crystal  space group  theory  result
AuTl2 intermetallic  I4/mcm  r2SCAN meta-GGA  D(EF) 0.34 per eV per atom
titanium palladium arsenide (Ti6PdAs2)  P-62m  r2SCAN meta-GGA  ε2 at 0.5 eV excluding the intraband (Drude) term 53; ε2 at 0.75 eV excluding the intraband (Drude) term 41; ε2 at 1 eV excluding the intraband (Drude) term 36; ε2 at 1.25 eV excluding the intraband (Drude) term 43; ε2 at 1.5 eV excluding the intraband (Drude) term 33; ε2 at 2 eV excluding the intraband (Drude) term 22
cesium palladium platinum sulfide (Cs2PdPt2S4)  Fmmm  r2SCAN+rVV10 shifted to the HSE06 gap  calculated absorption onset energy minus bandgap 0.01 eV; photon energy hν at the 10 per micron onset of direct absorption 3.01 eV; direct absorption coefficient at 589 nm 2.7 per μm; ideal solar conversion efficiency of a 0.5 micron thick PV cell without phonon-assisted absorption 21.7 %
rubidium indium neptunium bromide (RbIn2NpBr6)  R3  r2SCAN+rVV10  energy offset ΔE to the next same-spin valence band 0.11 eV; energy offset to the valence-band maximum of the other spin channel 0.84 eV
rubidium cadmium fluoride (Rb2CdF4)  I4/mmm  vdW-DF2  lowest optical phonon frequency at Γ (imaginary shown as negative) 42.87 1/cm
C21H25NO6  P1  r2SCAN+rVV10  C24 4.1 GPa; C25 -0.3 GPa; C26 -2.1 GPa; C34 1.6 GPa; C35 -0.5 GPa; C36 -1.5 GPa
palladium vanadium telluride (Pd3VTe4)  R3m  r2SCAN+rVV10  ρλ product along the least favorable axis 49.9 ×10⁻¹⁶ Ω m²
Cu3Co3Te2O16  P1  r2SCAN+U  C24 8.5 GPa; C25 0.6 GPa; C26 -0.6 GPa; C34 6.9 GPa; C35 -1.4 GPa; C36 -1.3 GPa